compound, space group, theory, result
ordered PbSe0.4Te0.6, Immm, r2SCAN meta-GGA, unit cell volume (20 atoms) 654.1 Å³
Cu2MgSiSe3S, Cm, r2SCAN meta-GGA, unit cell volume (Z = 2) 336.5 Å³; volume per atom 21.03 Å³